Computed values

## Ca2Nb2O7 (P21), (10-1) surface, ending in O over O and Ca, from the bulk band edges
HSE06 results
surface ionisation energy: 7.66 eV

## ordered Cu₂Zn₀.₅Cd₀.₅SnS₄ (C2, no. 5), -1% biaxial strain in the (001) plane
HSE06 results
calculated smallest direct gap: 1.396 eV
total energy per atom referenced to zero strain: 1.700 meV per atom
⟨σ_∥⟩ (tension positive): -1.265 GPa